Simulation summary

r²SCAN+rVV10 predicts that Cs5AtBr4 (Immm) has a unit-cell volume (Z = 2) of 993.0 Å³.

EAM (force field) gives Fe5Co (P-62m) a unit-cell volume of 69.83 Å³ and a number of formula units Z of 1.

PBE+U gives europium vanadium oxide (Eu2V2O5) (Ima2, orthorhombic) a unit-cell volume of 510.5 Å³ and a number of atoms in the cell of 36.

r²SCAN+D3(BJ) predicts that Ga3InN3As (Cm, monoclinic) has a unit-cell volume (Z = 2) of 232.5 Å³ and a volume per atom of 14.53 Å³.

HSE06+D3(BJ) predicts that zirconium vanadium bromide (ZrVBr6) (P-31m, trigonal) has a unit-cell volume of 230.5 Å³ and a number of atoms in the cell of 8.

EAM (force field) gives TiTaAl (P63/mmc) a unit-cell volume (6 atoms) of 109.3 Å³.

PBEsol predicts that Sn4C3Ge (P3m1, trigonal) has a unit-cell volume (Z = 1) of 147.7 Å³.

AM05 gives CdCs2GeS4 (I-4, tetragonal) a unit-cell volume (16 atoms) of 495.8 Å³ and a volume per atom of 30.99 Å³.

r²SCAN+D3 gives Heusler Ru2TiSn (Fm-3m) a unit-cell volume of 241.1 Å³ and a number of formula units Z of 4.

r²SCAN+rVV10 predicts that intermetallic BaRh2Bi2 (P2_1/m, monoclinic) has a unit-cell volume (10 atoms) of 247.0 Å³.

HSE06 gives tin mercury zinc sulfide (SnHgZn2S4) (I-42m, tetragonal) a unit-cell volume of 390.9 Å³, a number of atoms in the cell of 16 and a volume per atom of 24.43 Å³.

HSE06 gives calcium zinc germanide (Ca2ZnGe) (Fm-3m, cubic) a unit-cell volume (Z = 4) of 392.3 Å³.